Simulation summary

Crystal  Symmetry  Case  Theory  Remark  Result
orthorhombic Y2Se2S  Cmcm  -  r2SCAN + spin-orbit coupling  The undoped crystal's own electrons and holes change the coefficient by 10 μV/K or more up to 10¹⁸ per cm³ at 900 K, and the second set's often at heavier doping and lower temperature too. Those values hang on the gap, and on giving electrons and holes the same relaxation time. r2SCAN usually makes a gap too narrow. HSE06 gives these bands a gap of 1.27 eV  Seebeck coefficient at zero doping and T = 600 K -36 μV/K; Seebeck coefficient at zero doping and T = 900 K -52 μV/K
monoclinic FeTi2O2(PO4)2  P21/c  -  r2SCAN+U  -  C46 20.2 GPa
Sr2SnGe2  Cmmm  119Sn Mössbauer spectrum  DFT (r2SCAN)  -  Sn Mössbauer isomer shift with respect to CaSnO3 or SnO2 2.43 mm/s; quadrupole splitting (QS) at the Sn site 2.11 mm/s; electric field gradient Vzz at Sn -23.3 ×10²¹ V/m²; EFG asymmetry parameter η at the Sn site 0.77
tetragonal HfMnAl2 intermetallic  P4/mmm  -  DFT (r2SCAN)  -  CIELAB lightness L* 77; redness (a*) 0.00; CIE 1976 b* coordinate 4; C*ab 4
hexagonal LaCoNi intermetallic  P-6m2  neutral cobalt self-interstitial (Co_i), 24-atom supercell  hybrid DFT (HSE06)  doubtful: the average over energy may be far from the value at the Fermi level itself, and can even change the other way  near-Fermi-level density of states (DOS, window half-width ≈ 0.4 eV) 0.404 states/eV per atom
Ba2AgZn4Ge3  P-4m2  neutral Ag vacancy, 40-atom cell  DFT-PBEsol  -  near-Fermi-level density of states (DOS, window half-width ≈ 0.4 eV) 0.314 states/eV per atom
monoclinic ordered Ba0.125Sr0.75Ca0.125  C2/m  -  DFT (r2SCAN)  -  mean atoms-in-molecules (AIM) charge on Ba 0.36 e; mean atoms-in-molecules (AIM) charge on Sr 0.13 e; mean atoms-in-molecules (AIM) charge on Ca -1.14 e
tetragonal BaMn2Bi2 intermetallic  I4/mmm  -  r2SCAN+rVV10  -  hydrostatic pressure coefficient of the energy gap -61.6 meV/GPa; computed V(dE_g/dV) 2.44 eV; computed logarithmic volume derivative of the minimum direct bandgap 2.82 eV; volume dependence of the magnetic moment, ∂ln m/∂ln V 0.22; incompressibility K 39.6 GPa
trigonal molybdenum manganese aluminum carbide (Mo3MnAl2C2)  P3m1  -  PET-OMat-S (machine-learned potential)  -  frequency of the lowest Γ-point optical mode (negative values denote imaginary frequencies) 74.43 1/cm
triclinic C16H17NO2  P-1  -  r2SCAN+rVV10  -  electron effective mass me* (6° off the b-axis) 3.1 m0; me* (12° from [100]) 23 m0
hexagonal ordered Ba0.5Sr0.5NiO3  P-6m2  -  r2SCAN+rVV10  -  mass density 5.87 g cm⁻³; crystal binding energy relative to isolated atoms 5.08 eV/atom
rhombohedral Al6C3N2  R-3m  carbon self-interstitial (C_i), growth conditions giving the lowest defect formation energy  r2SCAN with HSE06 band edges  further charges may be stable  E_form at the VBM (q = -2) 3.39 eV